Simulation summary

TaAl2 (#139) by rev-vdW-DF2 → calculated band gap 0.0 eV
KCrO2 (#166), double counting: following, kelvin: 600 by PBEsol+DMFT at 600 K → magnetic-ion character at the poorer band edge in DMFT, set to 0 if gapless or if a wide band determines the gap 81 %, mean long-time local moment on chromium in dynamical mean-field theory 2.9 μB